Simulation summary

Q: What does r2SCAN+rVV10 give for Ge₄As₂Te₇ (0001) deposited on PbS (111)?
A: The work of separation per unit area is 0.341 J/m2 and the shortest nearest-neighbour distance across the interface is 3.43 angstrom.